{"formula": "Cs2AgCmI6", "sg": "No. 225", "xc": "r²SCAN+rVV10", "zz component of the Cs electric-field-gradient tensor in its principal axis system [×10²¹ V/m²]": 0.00, "zz component of the Ag electric-field-gradient tensor in its principal axis system [×10²¹ V/m²]": 0.00, "zz component of the I electric-field-gradient tensor in its principal axis system [×10²¹ V/m²]": 19.5, "electric field gradient asymmetry η at the iodine nucleus": 0.00, "magnitude of e²qQ/h at the I site [MHz]": 325, "highest-frequency I NQR line [MHz]": 97.4}
{"formula": "K2CdSnI6", "sg": "No. 146", "case": "+2% biaxial strain in the (0001) plane, other dimensions held", "xc": "PBEsol", "harmonic mean of the directional hole effective masses [mₑ]": 0.688, "strain energy E_s [meV/atom]": 4.431, "average in-plane stress (tensile positive) [GPa]": 0.861}
{"formula": "CaPt2GaSn", "sg": "No. 129", "xc": "r2SCAN", "ρλ along the worst axis [×10⁻¹⁶ Ω m²]": 35.0}
{"formula": "CdScSe2", "sg": "No. 166", "xc": "r2SCAN", "in-plane ρ_0 × λ (⊥ c) [10⁻¹⁶ Ω m²]": 27.60, "ρ × λ parallel to the c axis [10⁻¹⁶ Ω m²]": 11.24}